{"formula": "bcc Au", "xc": "DFT (PBEsol)", "lattice constant a [Å]": 3.240, "density [g/cm³]": 19.23, "mean distance to the nearest neighbour [Å]": 2.806, "mean distance from Au to its 8 nearest neighbours [Å]": 2.806, "expt.": "Au (fc cubic, Fm-3m): density 19.3 g/cm³ (293 K)"}
{"formula": "LuIrH3", "sg": "Pm-3m", "xc": "DFT (r2SCAN)", "formation energy [eV/atom]": -0.46}